When NiCo [P-6m2] is calculated with r2SCAN meta-GGA, the Vzz(Co) is 2.44 ×10²¹ V/m², the Co-site field-gradient asymmetry parameter is 0.00, the absolute value of the nuclear quadrupole coupling constant of cobalt is 24.7 MHz, the highest nuclear quadrupole resonance frequency of cobalt is 5.30 MHz, the Vzz(Ni) is 0.81 ×10²¹ V/m² and the Ni-site field-gradient asymmetry parameter is 0.00. When LaMg6Si2 [P4/mmm] is calculated with r2SCAN meta-GGA, the Vzz(La) is 4.86 ×10²¹ V/m², the La-site field-gradient asymmetry parameter is 0.00, the absolute value of the nuclear quadrupole coupling constant of lanthanum is 24.2 MHz, the highest nuclear quadrupole resonance frequency of lanthanum is 5.19 MHz, the Vzz(Si) is 2.30 ×10²¹ V/m² and the Si-site field-gradient asymmetry parameter is 0.00. We ran r2SCAN meta-GGA on PbCsPO4 [Pnma] and found that its Vzz(P) is -1.37 ×10²¹ V/m² and its P-site field-gradient asymmetry parameter is 0.42. When Sr4AgZn [P4/mmm] is calculated with r2SCAN meta-GGA, the Vzz(Ag) is -1.19 ×10²¹ V/m², the Ag-site field-gradient asymmetry parameter is 0.00, the Vzz(Zn) is 1.02 ×10²¹ V/m², the Zn-site field-gradient asymmetry parameter is 0.00, the absolute value of the nuclear quadrupole coupling constant of zinc is 3.00 MHz and the highest nuclear quadrupole resonance frequency of zinc is 0.899 MHz. We ran r2SCAN meta-GGA on BaRh2P2 [C2/c] and found that its Vzz(P) is -3.34 ×10²¹ V/m² and its P-site field-gradient asymmetry parameter is 0.22. When Al2Rh3Sc [P-3m1] is calculated with r2SCAN meta-GGA, the Vzz(Sc) is 0.01 ×10²¹ V/m². We ran r2SCAN meta-GGA on FePd6Ga [P4/mmm] and found that its Vzz(Fe) is 0.73 ×10²¹ V/m², its Fe-site field-gradient asymmetry parameter is 0.00, its Vzz(Ga) is -0.13 ×10²¹ V/m², its Ga-site field-gradient asymmetry parameter is 0.00, its absolute value of the nuclear quadrupole coupling constant of gallium is 0.533 MHz and its highest nuclear quadrupole resonance frequency of gallium is 0.266 MHz. When Na2LiTaS4 [P-42m] is calculated with r²SCAN+rVV10, the Vzz(Na) is -1.11 ×10²¹ V/m², the Na-site field-gradient asymmetry parameter is 0.16, the absolute value of the nuclear quadrupole coupling constant of sodium is 2.78 MHz, the highest nuclear quadrupole resonance frequency of sodium is 1.40 MHz, the Vzz(Li) is -0.04 ×10²¹ V/m² and the Li-site field-gradient asymmetry parameter is 0.00. We ran r²SCAN+rVV10 on RhAg2KCl6 [R-3] and found that its Vzz(Rh) is 0.40 ×10²¹ V/m², its Rh-site field-gradient asymmetry parameter is 0.00, its Vzz(Cl) is 16.3 ×10²¹ V/m², its Cl-site field-gradient asymmetry parameter is 0.22, its absolute value of the nuclear quadrupole coupling constant of chlorine is 32.2 MHz and its highest nuclear quadrupole resonance frequency of chlorine is 16.2 MHz. We ran r²SCAN+rVV10 on Re2K3OBr10 [I422] and found that its Vzz(Re) is 20.0 ×10²¹ V/m², its Re-site field-gradient asymmetry parameter is 0.61, its absolute value of the nuclear quadrupole coupling constant of rhenium is 940 MHz, its highest nuclear quadrupole resonance frequency of rhenium is 265 MHz, its Vzz(O) is 0.39 ×10²¹ V/m² and its O-site field-gradient asymmetry parameter is 0.20. We ran r²SCAN+rVV10 on NbTeSe [R3m] and found that its Vzz(Se) is -2.72 ×10²¹ V/m² and its Se-site field-gradient asymmetry parameter is 0.00. We ran r²SCAN+rVV10 on Pa2NaCl11 [Ibam] and found that its Vzz(Na) is 1.14 ×10²¹ V/m², its Na-site field-gradient asymmetry parameter is 0.80, its absolute value of the nuclear quadrupole coupling constant of sodium is 2.87 MHz, its highest nuclear quadrupole resonance frequency of sodium is 1.58 MHz, its Vzz(Pa) is 20.3 ×10²¹ V/m² and its Pa-site field-gradient asymmetry parameter is 0.19. We ran r2SCAN meta-GGA on Cs2AuBrF8 [Immm] and found that its Vzz(Cs) is -4.63 ×10²¹ V/m², its Cs-site field-gradient asymmetry parameter is 0.28, its absolute value of the nuclear quadrupole coupling constant of cesium is 0.384 MHz, its highest nuclear quadrupole resonance frequency of cesium is 0.082 MHz, its Vzz(Br) is -158 ×10²¹ V/m² and its Br-site field-gradient asymmetry parameter is 0.01. We ran r²SCAN+rVV10 on NpLiCl6 [C2/m] and found that its Vzz(Li) is 0.081 ×10²¹ V/m², its Li-site field-gradient asymmetry parameter is 0.17, its absolute value of the nuclear quadrupole coupling constant of lithium is 0.078 MHz and its highest nuclear quadrupole resonance frequency of lithium is 0.039 MHz. We ran r²SCAN+rVV10 on C6H5BrN2O2 [Pna2_1] and found that its Vzz(Br) is 76.0 ×10²¹ V/m², its Br-site field-gradient asymmetry parameter is 0.06, its absolute value of the nuclear quadrupole coupling constant of bromine is 568 MHz and its highest nuclear quadrupole resonance frequency of bromine is 284 MHz. We ran r2SCAN meta-GGA on Ca2NaSbO [P4/mmm] and found that its Vzz(O) is 0.03 ×10²¹ V/m², its O-site field-gradient asymmetry parameter is 0.00, its absolute value of the nuclear quadrupole coupling constant of oxygen is 0.019 MHz and its highest nuclear quadrupole resonance frequency of oxygen is 0.006 MHz. When MgCuF6 [P312] is calculated with r2SCAN meta-GGA, the Vzz(Cu) is 13.0 ×10²¹ V/m², the Cu-site field-gradient asymmetry parameter is 0.11, the absolute value of the nuclear quadrupole coupling constant of copper is 68.9 MHz, the highest nuclear quadrupole resonance frequency of copper is 34.5 MHz, the Vzz(Mg) is -0.86 ×10²¹ V/m² and the Mg-site field-gradient asymmetry parameter is 0.01. When Ca3AlSb3 [Cmce] is calculated with r²SCAN+rVV10, the Vzz(Al) is -0.77 ×10²¹ V/m², the Al-site field-gradient asymmetry parameter is 0.12, the absolute value of the nuclear quadrupole coupling constant of aluminum is 2.74 MHz and the highest nuclear quadrupole resonance frequency of aluminum is 0.820 MHz. When InCo4Ti3 [R-3m] is calculated with r2SCAN meta-GGA, the Vzz(In) is 3.02 ×10²¹ V/m², the In-site field-gradient asymmetry parameter is 0.00, the absolute value of the nuclear quadrupole coupling constant of indium is 56.3 MHz and the highest nuclear quadrupole resonance frequency of indium is 9.38 MHz. We ran r2SCAN meta-GGA on Cd3TeO6 [R-3] and found that its Vzz(Cd) is -4.38 ×10²¹ V/m² and its Cd-site field-gradient asymmetry parameter is 0.84. When Sr4GeP4 [P4_2/nmc] is calculated with r²SCAN+rVV10, the Vzz(Sr) is -3.00 ×10²¹ V/m², the Sr-site field-gradient asymmetry parameter is 0.64, the absolute value of the nuclear quadrupole coupling constant of strontium is 22.1 MHz, the highest nuclear quadrupole resonance frequency of strontium is 3.56 MHz, the Vzz(Ge) is 0.31 ×10²¹ V/m² and the Ge-site field-gradient asymmetry parameter is 0.00. We ran r2SCAN meta-GGA on Ni2ScCaGe2 [P-3m1] and found that its Vzz(Ca) is -1.65 ×10²¹ V/m², its Ca-site field-gradient asymmetry parameter is 0.00, its absolute value of the nuclear quadrupole coupling constant of calcium is 1.62 MHz, its highest nuclear quadrupole resonance frequency of calcium is 0.348 MHz, its Vzz(Sc) is 1.95 ×10²¹ V/m² and its Sc-site field-gradient asymmetry parameter is 0.00. When VAgBr4 [C2/c] is calculated with r²SCAN+U+rVV10, the Vzz(Ag) is -6.47 ×10²¹ V/m², the Ag-site field-gradient asymmetry parameter is 0.40, the Vzz(V) is -8.47 ×10²¹ V/m², the V-site field-gradient asymmetry parameter is 0.01, the absolute value of the nuclear quadrupole coupling constant of vanadium is 10.7 MHz and the highest nuclear quadrupole resonance frequency of vanadium is 2.28 MHz. We ran r²SCAN+rVV10 on ScZnTlCl6 [P-31c] and found that its Vzz(Tl) is -5.32 ×10²¹ V/m², its Tl-site field-gradient asymmetry parameter is 0.00, its Vzz(Zn) is -0.26 ×10²¹ V/m², its Zn-site field-gradient asymmetry parameter is 0.00, its absolute value of the nuclear quadrupole coupling constant of zinc is 0.780 MHz and its highest nuclear quadrupole resonance frequency of zinc is 0.234 MHz.